We ran r2SCAN meta-GGA on Ag4Au5 (space group I4/mmm) and found that its Ag 4d PDOS at E_F (states/eV/Ag atom) is 0.042 and its Au 5d PDOS at E_F (states/eV/Au atom) is 0.085.